| formula | symmetry | theory | remark | result |
|---|---|---|---|---|
| HgIrCl6 | C2, No. 5 | DFT-HSE06 | - | maximum magnitude of the atomic-sphere moment μ(Ir) 0.57 μ_B |
| SrMnCl4 | I4_1/amd, No. 141 | DFT-HSE06 | - | maximum magnitude of the atomic-sphere moment μ(Mn) 4.34 μ_B |
| Na2CeCrF8 | P-1, No. 2 | DFT-HSE06 | - | maximum magnitude of the atomic-sphere moment μ(Cr) 2.42 μ_B; maximum magnitude of the atomic-sphere moment μ(Ce) 0.92 μ_B |
| Ba2AcIrO6 | C2/m, No. 12 | DFT-HSE06 | - | maximum magnitude of the atomic-sphere moment μ(Ir) 0.92 μ_B; maximum magnitude of the atomic-sphere moment μ(O) 0.17 μ_B |
| ZnV3O8 | Iba2, No. 45 | DFT-HSE06 | - | maximum magnitude of the atomic-sphere moment μ(V) 0.71 μ_B |
| MnP2O7 | P2_1/c, No. 14 | DFT-HSE06 | - | maximum magnitude of the atomic-sphere moment μ(Mn) 2.59 μ_B |
| LiCuCo3O8 | C2/m, No. 12 | DFT-HSE06 | - | maximum magnitude of the atomic-sphere moment μ(Co) 0.98 μ_B; maximum magnitude of the atomic-sphere moment μ(Cu) 0.58 μ_B; maximum magnitude of the atomic-sphere moment μ(O) 0.11 μ_B |
| Sr4BiO7 | P2_1, No. 4 | DFT-HSE06 | - | maximum magnitude of the atomic-sphere moment μ(O) 0.85 μ_B |
| EuFe4Cm3O12 | Pm | DFT-HSE06 | - | largest absolute value of the integrated magnetization in a Cm atomic sphere 6.41 μ_B; maximum magnitude of the atomic-sphere moment μ(Eu) 5.89 μ_B; maximum magnitude of the atomic-sphere moment μ(Fe) 3.98 μ_B |
| Na3MnGa3O8 | R-3m | DFT-HSE06 | - | maximum magnitude of the atomic-sphere moment μ(Mn) 2.71 μ_B |
| Rb3TeF8 | I-42m, No. 121 | DFT-HSE06 | - | maximum magnitude of the atomic-sphere moment μ(Te) 0.18 μ_B |
| Pr3MoO7 | P212121 | DFT-HSE06 | 4f moments left out | maximum magnitude of the atomic-sphere moment μ(Mo) 0.47 μ_B |